{"formula": "Hg₂Sr₂CTe", "sg": "P6̄", "xc": "PBE", "conventional cell volume [Å³]": 493.7, "number of formula units Z": 3}